formula	symmetry	system	measured	method	remark	result
In3AsSe3	Cm, No. 8	free carriers (electrons)	-	r2SCAN with spin–orbit coupling	The undoped crystal's own electrons and holes change the coefficient by 10 μV/K or more up to 10¹⁸ per cm³ at 600 K and up to 10¹⁸ at 900 K, and the second set's often at heavier doping and lower temperature too. Those values hang on the gap, and on giving electrons and holes the same relaxation time. r2SCAN usually makes a gap too narrow. HSE06 gives these bands a gap of 0.91 eV	S (900 K, doping 1e+18 cm⁻³) -207 μV K⁻¹; S (900 K, doping 1e+19 cm⁻³) -176 μV K⁻¹; S (900 K, doping 1e+20 cm⁻³) -69 μV K⁻¹
C16H4F8S4	P21/c, No. 14	-	-	r2SCAN+rVV10	-	C 2p PDOS per atom integrated over occupied states 2.3; mean energy of the filled carbon 2p states measured from the valence band edge -6.98 eV; H 1s PDOS per atom integrated over occupied states 0.6; mean energy of the filled hydrogen 1s states measured from the valence band edge -8.26 eV; S 3p PDOS per atom integrated over occupied states 3.8; mean energy of the filled sulfur 3p states measured from the valence band edge -5.00 eV
Fe3Rh4Al	Pmmm, No. 47	-	-	r2SCAN	-	avg. Bader charge (Fe) 0.68 e; avg. Bader charge (Rh) -1.01 e; avg. Bader charge (Al) 2.01 e
C6H2F4	P21/c	-	-	r2SCAN+rVV10	-	avg. Bader charge (C) 0.40 e; avg. Bader charge (H) 0.15 e; avg. Bader charge (F) -0.68 e
CaGeS2O8	R-3m, No. 166	-	-	r2SCAN	-	a-axis lattice constant 5.399 Å; cell length c 17.25 Å; density ρ 3.487 g/cm3; nearest-neighbor distance averaged over all atoms 1.626 Å
Fe(C4H4N8)(SCN)2·2H2O	P-1	holes	-	r2SCAN with spin–orbit coupling	The undoped crystal's own electrons and holes change the coefficient by 10 μV/K or more up to 10¹⁹ per cm³ at 600 K and up to 10²⁰ at 900 K, and the second set's often at heavier doping and lower temperature too. Those values hang on the gap, and on giving electrons and holes the same relaxation time. r2SCAN usually makes a gap too narrow; The holes are so heavy that they may hop rather than move in bands, which the calculation assumes	S (900 K, doping 1e+19 cm⁻³) 47 μV K⁻¹; S (900 K, doping 1e+20 cm⁻³) 291 μV K⁻¹; S (900 K, doping 1e+21 cm⁻³) 189 μV K⁻¹
Ba3SrMo4O16	P1, No. 1	-	-	r2SCAN	-	highest longitudinal piezoelectric constant e 0.08 C/m2; largest longitudinal piezoelectric charge coefficient 1.7 pC/N; largest piezoelectric shear constant d 2.9 pC/N; absolute value of the hydrostatic piezoelectric charge coefficient 0.1 pC/N; maximum longitudinal piezoelectric voltage coefficient 20.2 mV m/N; maximum thickness-mode electromechanical coupling coefficient k_t² 0.1 %
In4AlAs5	R3m	-	-	r2SCAN+rVV10+SOC	-	directional harmonic mean hole mass ⟨1/mh*⟩⁻¹ 0.070 m₀
Mg2Ge2P3As	C2	-	-	HISS	-	bulk modulus 74 GPa
Ra2SrN2	P-3m1, No. 164	-	-	r2SCAN+rVV10	-	interband absorption edge 0.36 eV; solar absorptance at zero transmittance 63 %; daylight transmittance of a 10 nm film 57 %; energy width ΔE of the hyperbolic window 0.00 eV; average imaginary part of the interband relative permittivity (800–2500 nm) 7.8
MgPbSn4S6	P2/m, No. 10	-	-	PBEsol	-	density ρ 5.368 g/cm3; nearest-neighbor distance averaged over all atoms 2.763 Å; a-axis lattice constant 7.053 Å; unit cell dimension b 4.025 Å; cell length c 9.792 Å; β (conventional cell) 90.52 deg
CrZnSF5	P1, No. 1	neutral V_{F} (site 8 of 10), 32 atoms/cell	-	PBEsol+DMFT	-	long-time d-shell moment in the paramagnet (maximum over sites) 3.198 μ_B; maximum equal-time d-shell moment 3.312 μ_B
EuMn2P2	P-3m1	-	-	PBEsol+U+SOC	-	density of electronic states g(E) within roughly 0.2 eV on either side of the Fermi level 0.643 states/eV per atom; maximum local spin moment 6.607 μ_B; maximum absolute site-resolved orbital moment m_orb 0.123 μ_B
beta-HfMo2O8	C2/c	Hf vacancy, in the growth that favours it most	-	r2SCAN with HSE06 band edges	-	E_form (EF at midgap) 7.03 eV
Au(111)/YCuS2(001) junction	-	-	-	r2SCAN+rVV10	this method failed a lab check: work of separation	work of separation 0.636 J/m²
BaFe2TiO6	R3m, No. 160	-	-	r2SCAN+U	-	formation energy per atom -2.48 eV per atom
HfFe8Al3	P3m1, No. 156	-	-	r2SCAN	-	largest magnetic moment from the spin density integrated over an atomic sphere 2.48 μ_B
ZnIn2Se2S2	P1, No. 1	hole transport	-	HSE06 with spin–orbit coupling	-	S (300 K, doping 1e+18 cm⁻³) 462 μV K⁻¹; S (300 K, doping 1e+19 cm⁻³) 271 μV K⁻¹; S (300 K, doping 1e+20 cm⁻³) 122 μV K⁻¹; S (300 K, doping 1e+21 cm⁻³) 54 μV K⁻¹
W2Ru3Cu3	Amm2	-	-	r2SCAN	-	λ 0.474; electronic MFP λe (T = 300 K) 4.316 nm
Zr4V3CrGe4	C2/m	at 10 GPa	-	HISS	-	V/N 15.5 Å3/atom
Ba4CrAs4	P42/nmc, No. 137	-	-	r2SCAN+rVV10 shifted to the HSE06 gap	-	calculated optical absorption onset relative to Eg 0.25 eV; direct-transition absorption onset at α = 10 × 10⁴ cm⁻¹ 1.17 eV; coefficient of direct absorption for 589 nm light 18 per μm; η_max of an ideal 0.5 μm thick solar cell (direct transitions only) 15.7 %
C12H15ClFN	P21	-	-	r2SCAN+rVV10	-	Cl 3p PDOS per atom integrated over occupied states 5.7; mean energy of the filled chlorine 3p states measured from the valence band edge -0.95 eV; F 2p PDOS per atom integrated over occupied states 5.2; mean energy of the filled fluorine 2p states measured from the valence band edge -5.40 eV
YMnPdSi2	I-4m2	-	-	r2SCAN	-	electric field gradient Vzz at Y 0.52 ×10²¹ V/m²; Y-site field-gradient asymmetry parameter 0.54; electric field gradient Vzz at Mn -0.79 ×10²¹ V/m²; Mn-site field-gradient asymmetry parameter 0.06; magnitude of CQ(Mn) 6.29 MHz; position of the highest-frequency peak in the manganese NQR spectrum 1.89 MHz
Sb3Se2	R-3m	-3.6% biaxial strain in the (0001) plane, other dimensions held	-	HSE06	-	calculated electronic band gap 0.00 eV
Sr4EuCl10	I4/mmm, No. 139	-	-	r2SCAN+rVV10 shifted to the HSE06 gap	-	direct-transition absorption onset at α = 1 × 10⁴ cm⁻¹ 4.05 eV; calculated optical absorption onset relative to Eg 0.19 eV; direct-transition absorption onset at α = 10 × 10⁴ cm⁻¹ 8.83 eV; coefficient of direct absorption for 589 nm light 0.00 per μm; η_max of an ideal 0.5 μm thick solar cell (direct transitions only) 0.0 %
AcRhSbO	P4/nmm	-	-	r2SCAN	-	bare conduction-electron plasma energy Ep 3.24 eV; minimum Drude plasma frequency over polarization directions 0.25 eV; energy of the lowest-lying plasmon 13.89 eV; solar absorptance at zero transmittance 61 %; daylight transmittance of a 10 nm film 40 %; energy width ΔE of the hyperbolic window 0.42 eV
PtS2 (platinum disulfide)	Fd-3m, No. 227	-	PtS2 (P-3m1): density 7.85 g/cm³ (300 K)	r2SCAN	-	a-axis lattice constant 10.00 Å; density ρ 6.887 g/cm3; nearest-neighbor distance averaged over all atoms 2.391 Å
Rb2MnP2S6	P21/c, No. 14	-	-	r2SCAN+rVV10	-	nearest-neighbour P–S distance 2.02 Å; nearest-neighbour Mn–S distance 2.60 Å; nearest-neighbour Rb–S distance 3.37 Å
TaRh2Zn	I4/mmm, No. 139	(100) surface, film thickness 10.2 Å	-	HSE06	doubtful: it includes the strain energy of another functional's geometry	surface energy σ 2.57 J/m²
WAl6Ge	Pm-3, No. 200	-	-	r2SCAN	-	N(EF) with SOC 0.32 per eV per atom
VGaF3	Pm-3m, No. 221	biaxial ε∥ = +1%, (001) plane	-	r2SCAN+rVV10	-	net magnetic moment μ 0.00 μB per atom
Ca3PN(110) grown on ZnSe(110)	-	-	-	r2SCAN+rVV10 with HSE06 band edges	-	valence band discontinuity ΔEv (positive if higher in the film) 2.04 eV; conduction band discontinuity ΔEc (positive if higher in the film) 1.32 eV